Simulation summary

Crystal  Symmetry  System  Theory  Remark  Relative enthalpy ΔH vs. the body-centered cubic structure [meV atom⁻¹]
rhombohedral argon  R-3m, #166  under 2 GPa  rVV10  -  -10.67
Al  Fm-3m  at 5 GPa  DFT-LDA  doubtful: it includes the strain energy of another functional's geometry  -112.0